First-principles data

When antisite In on the Ag sublattice (InAg) in ordered AgIn₀.₅Ga₀.₅O₂ [P-3m1] (in equilibrium with the competing phases the host would decompose into) is calculated with r2SCAN with HSE06 band edges (remark: further charges may be stable), the formation energy with Fermi level at valence band top (charge +2) is 1.07 eV, the formation energy with Fermi level at valence band top (charge +1) is 1.97 eV and the formation energy with Fermi level at valence band top (charge 0) is 3.23 eV.
We ran r2SCAN+rVV10 with HSE06 band edges on antisite In on the Bi sublattice (InBi) in BiInSe₃ [R3m] (defect formation energy minimized over growth conditions) (remark: further charges may be stable) and found that its formation energy with Fermi level at valence band top (charge 0) is 0.03 eV.